- orthorhombic Ru3RhGa4 (Pmmm, no. 47): r2SCAN average interband contribution to Im(ε) in the 800–2500 nm range 18
- ScPtAg2 (I4/mmm): r2SCAN average interband contribution to Im(ε) in the 800–2500 nm range 11
- YNiSi2 (R-3m): r2SCAN average interband contribution to Im(ε) in the 800–2500 nm range 14
- hexagonal LaCuGa (P-6m2, no. 187): r2SCAN average interband contribution to Im(ε) in the 800–2500 nm range 32
- monoclinic SrIn2Sn (P21/m, no. 11): r2SCAN average interband contribution to Im(ε) in the 800–2500 nm range 31
- rhombohedral La2NiIr3 (R-3m, no. 166): r2SCAN average interband contribution to Im(ε) in the 800–2500 nm range 52
- rhombohedral Rb2Mo9S11 (R-3c, no. 167): r2SCAN average interband contribution to Im(ε) in the 800–2500 nm range 5.6
- Hf4InC2P (P-6m2): r2SCAN average interband contribution to Im(ε) in the 800–2500 nm range 16